HSE06 run on hexagonal BN, nearest-neighbor C_N–C_N pair finished: magnetic moment (q = +1) = 1 μ_B, magnetic moment (q = 0) = 2 μ_B, magnetic moment (q = -1) = 1 μ_B, magnetic moment (q = -2) = 0 μ_B
HSE06 run on monoclinic HfO2 [P21/c, No. 14], nearest-neighbor Ca_Hf–Ca_Hf pair (remark: the host may rearrange around Ca_Hf–Ca_Hf(-1)) finished: magnetic moment (q = -1) = 1 μ_B